First-principles data

With r2SCAN meta-GGA, we obtain for orthorhombic CaNiAl (Pbcm, No. 57) a principal EFG component V_zz at the Ca site of -2.92 ×10²¹ V/m², an asymmetry parameter η of the Ca EFG tensor of 0.20, a magnitude of C_Q(Ca) of 2.88 MHz, a max. NQR freq. (Ca) of 0.615 MHz, a principal EFG component V_zz at the Ni site of -2.14 ×10²¹ V/m² and an asymmetry parameter η of the Ni EFG tensor of 0.64.
Calculations on the (100) surface plane of cubic Ni2GaO4 (Fd-3m, No. 227) (a half-occupied layer of Ga termination above Ni2O4) with r2SCAN meta-GGA yield a mean specific surface energy of 1.29 J/m² and an azimuthally averaged mean surface stress (tensile > 0) of 0.3 N/m.
Calculations on positive charge carriers (holes) in monoclinic Ba2SrCa3Te6 (C2/m, No. 12) with r2SCAN + SOC yield an absolute Seebeck coefficient S(T = 600 K) at doping level N = 1e+18 cm⁻³ of 552 μV/K, an absolute Seebeck coefficient S(T = 600 K) at doping level N = 1e+19 cm⁻³ of 356 μV/K, an absolute Seebeck coefficient S(T = 600 K) at doping level N = 1e+20 cm⁻³ of 175 μV/K and an absolute Seebeck coefficient S(T = 600 K) at doping level N = 1e+21 cm⁻³ of 51 μV/K.
With r2SCAN meta-GGA, we obtain for orthorhombic La2CuHfS5 (Cmc21, No. 36) a mean Bader effective charge Q_B of La of 1.85 e, a mean Bader effective charge Q_B of Cu of 0.45 e, a mean Bader effective charge Q_B of Hf of 2.06 e and a mean Bader effective charge Q_B of S of -1.24 e.